DFT results

KMnHP3O10 [C2/c]
functional: r2SCAN+U
unsigned quadrupole coupling constant (QCC) of Mn: 54.0 MHz
highest Mn NQR frequency: 15.7 MHz
H-site Vzz: 0.56 ×10²¹ V/m²
asymmetry parameter of the electric field gradient at H: 0.58
unsigned quadrupole coupling constant (QCC) of H: 0.039 MHz
highest H NQR frequency: 0.035 MHz

orthorhombic Ca2Co(CN)2 [Ibam]
functional: r2SCAN
unsigned quadrupole coupling constant (QCC) of N: 1.12 MHz
highest N NQR frequency: 0.925 MHz